Compound	Space group	Functional	Result
HfNi$_4$Sn	F$\bar{4}$3m	r2SCAN meta-GGA	conventional cell volume (Z = 4) 319.5 Å³; volume per atom 13.31 Å³
CaLa2AgAl3Ge2	Amm2	AM05	unit cell volume (Z = 2) 395.2 Å³